Crystal, Symmetry, Theory, Result
Bi₂MgMnO₆, No. 14, r2SCAN+U, zz component of the Bi electric-field-gradient tensor in its principal axis system -10.3 ×10²¹ V/m²; quadrupole asymmetry parameter for bismuth 0.78; magnitude of e²qQ/h at the Bi site 105 MHz; highest-frequency Bi NQR line 16.7 MHz; zz component of the Mg electric-field-gradient tensor in its principal axis system 0.39 ×10²¹ V/m²; quadrupole asymmetry parameter for magnesium 0.78
AgV(SO₄)₂, No. 148, r2SCAN+U, "m_h* (ab plane) 4.2 mₑ; c-axis hole mass m_h,c 21 mₑ"